Simulation summary

CaYRh2 (space group P4/mmm, #123) by PBEsol+DMFT => coefficient of the T-linear term in the electronic heat capacity 3.312 mJ/(mol K²)